Simulation summary

[r²SCAN shifted to the HSE06 gap] rhombohedral LaMoN3 in R3c, rhombohedral: static index of refraction (electronic only) = 3.32, high-frequency dielectric constant = 11.1, refractive index n (λ = 589 nm) = 3.90, long-wavelength birefringence = 0.543, double refraction for 589 nm light = 0.812, direct absorption edge (α = 1 μm⁻¹) = 2.35 eV
[r²SCAN+rVV10 shifted to the HSE06 gap] triclinic C11H9Cl2NO2 in P-1, triclinic: static index of refraction (electronic only) = 1.80, high-frequency dielectric constant = 3.26, refractive index n (λ = 589 nm) = 1.87, long-wavelength birefringence = 0.507, double refraction for 589 nm light = 0.611, Abbe number = 16
[r²SCAN+rVV10 shifted to the HSE06 gap] TlPb2Br5 in I4/mcm: static index of refraction (electronic only) = 2.36, high-frequency dielectric constant = 5.58, refractive index n (λ = 589 nm) = 2.50, long-wavelength birefringence = 0.061, double refraction for 589 nm light = 0.075, Abbe number = 14
[r²SCAN+rVV10 shifted to the HSE06 gap] InSbS3 in C2/m: static index of refraction (electronic only) = 2.98, high-frequency dielectric constant = 8.90, refractive index n (λ = 589 nm) = 3.53, long-wavelength birefringence = 0.324, double refraction for 589 nm light = 0.716, direct absorption edge (α = 1 μm⁻¹) = 1.99 eV
[r²SCAN+U+rVV10 shifted to the HSE06 gap] monoclinic NiFeCl6 in C2/m, monoclinic: static index of refraction (electronic only) = 2.16, high-frequency dielectric constant = 4.65, refractive index n (λ = 589 nm) = 2.48, long-wavelength birefringence = 0.375, double refraction for 589 nm light = 0.919, direct absorption edge (α = 1 μm⁻¹) = 1.78 eV
[r²SCAN+rVV10 shifted to the HSE06 gap] C8H9NO2S in P-1: static index of refraction (electronic only) = 1.80, high-frequency dielectric constant = 3.23, refractive index n (λ = 589 nm) = 1.84, long-wavelength birefringence = 0.354, double refraction for 589 nm light = 0.407, Abbe number = 23
[r²SCAN shifted to the HSE06 gap] tetragonal strontium orthogermanate in I4/mmm, tetragonal: static index of refraction (electronic only) = 1.88, high-frequency dielectric constant = 3.54, refractive index n (λ = 589 nm) = 1.91, long-wavelength birefringence = 0.019, double refraction for 589 nm light = 0.021, Abbe number = 45
[r²SCAN+rVV10 shifted to the HSE06 gap] monoclinic KAcSiS4 in P21/m, monoclinic: static index of refraction (electronic only) = 2.12, high-frequency dielectric constant = 4.52, refractive index n (λ = 589 nm) = 2.19, long-wavelength birefringence = 0.058, double refraction for 589 nm light = 0.068, Abbe number = 23
[r²SCAN shifted to the HSE06 gap] triclinic Bi2O2(SO3) in P1, triclinic: static index of refraction (electronic only) = 2.22, high-frequency dielectric constant = 4.93, refractive index n (λ = 589 nm) = 2.30, long-wavelength birefringence = 0.115, double refraction for 589 nm light = 0.150, Abbe number = 21
[r²SCAN+rVV10 shifted to the HSE06 gap] trigonal RbAu3Se2 in P-3m1, trigonal: static index of refraction (electronic only) = 2.64, high-frequency dielectric constant = 6.96, refractive index n (λ = 589 nm) = 2.97, long-wavelength birefringence = 0.145, double refraction for 589 nm light = 0.309, direct absorption edge (α = 1 μm⁻¹) = 2.55 eV
[r²SCAN shifted to the HSE06 gap] sulvanite (Cu3VS4): static index of refraction (electronic only) = 2.66, high-frequency dielectric constant = 7.08, refractive index n (λ = 589 nm) = 3.03, direct absorption edge (α = 1 μm⁻¹) = 2.55 eV, computed absorption edge offset above E_g = 0.51 eV, direct absorption edge (α = 10 μm⁻¹) = 2.71 eV
[r²SCAN shifted to the HSE06 gap] orthorhombic Ca3TaN3 in Cmcm, orthorhombic: static index of refraction (electronic only) = 3.04, high-frequency dielectric constant = 9.23, long-wavelength birefringence = 1.638, double refraction for 589 nm light = 1.533, direct absorption edge (α = 1 μm⁻¹) = 1.19 eV
[r²SCAN+rVV10 shifted to the HSE06 gap] (NH4)2SrFe(CN)6 in P21/c: static index of refraction (electronic only) = 1.70, high-frequency dielectric constant = 2.88, refractive index n (λ = 589 nm) = 1.72, long-wavelength birefringence = 0.014, double refraction for 589 nm light = 0.016, Abbe number = 36
[r²SCAN+rVV10 shifted to the HSE06 gap] Tl2H2Te in R-3m: static index of refraction (electronic only) = 3.26, high-frequency dielectric constant = 10.6, refractive index n (λ = 589 nm) = 3.85, long-wavelength birefringence = 0.068, double refraction for 589 nm light = 0.240, direct absorption edge (α = 1 μm⁻¹) = 1.69 eV
[r²SCAN+rVV10 shifted to the HSE06 gap] triclinic C4H7ON in P-1, triclinic: static index of refraction (electronic only) = 1.63, high-frequency dielectric constant = 2.64, refractive index n (λ = 589 nm) = 1.64, long-wavelength birefringence = 0.193, double refraction for 589 nm light = 0.208, Abbe number = 56
[r²SCAN+rVV10 shifted to the HSE06 gap] monoclinic K3Ac2NpSe6 in C2/m, monoclinic: static index of refraction (electronic only) = 2.17, high-frequency dielectric constant = 4.69, refractive index n (λ = 589 nm) = 2.29, long-wavelength birefringence = 0.146, double refraction for 589 nm light = 0.217, direct absorption edge (α = 1 μm⁻¹) = 2.65 eV